r2SCAN with HSE06 band edges gives a fluorine-for-oxygen substitution (F(O)) in In6PtGe2O9 [Fm-3m] (4b site (0.5, 0.5, 0.5), under growth conditions most favorable to the defect) an E_form (EF at midgap) of -0.71 eV.
DFT-r2SCAN predicts that TiZrHf [P-6m2] has a cell volume per atom of 21 A^3/atom.
r2SCAN+rVV10 predicts that C11H14Cl2O [P21] has an elastic constant C46 of -1.1 GPa.
r2SCAN+rVV10 shifted to the HSE06 gap predicts that PuLaCs2Se4 [P2/m] has a calculated optical absorption onset relative to Eg of 0.51 eV, an absorption threshold for vertical transitions at α = 10 μm⁻¹ of 3.61 eV, a linear absorption coefficient (direct transitions, 589 nm) of 0.031 per μm and a theoretical maximum power conversion efficiency of a 0.5 μm thick solar cell from direct absorption of 11.4 %.
DFT-r2SCAN gives In2AgBa2 [C2/m] an electric field gradient Vzz at Ag of 6.78 ×10²¹ V/m² and an electric field gradient asymmetry η at the silver nucleus of 0.47.
DFT-r2SCAN predicts that Ag4Rb4BrF15 [Cm] has a cell volume per atom of 19 A^3/atom.
DFT-r2SCAN gives In4BaAs2 [C2/m] a crystallographic density Dx of 6.189 g/cm^3, an average nearest-neighbour interatomic distance of 2.875 angstrom, a unit-cell edge length a of 11.85 angstrom, a unit cell dimension b of 4.036 angstrom, a unit-cell edge length c of 9.216 angstrom and a conventional-cell β of 114.6 °.
r2SCAN+rVV10, from the optical spectrum gives Y2Ba3Ge2Se4 [R-3m] a plasma frequency ωp of the free electrons of 2.47 eV.